- Nb8Pd [I4/mmm, #139], neutral interstitial nitrogen, simulation box of 27 atoms: GGA-PBEsol N(E) within ~0.4 eV of E_F 0.848 states/eV per atom
- Ru5Rh [C2/m, #12], (001) plane strained biaxially by +2.4%: HSE06 N(E) within ~0.4 eV of E_F 0.741 states/eV per atom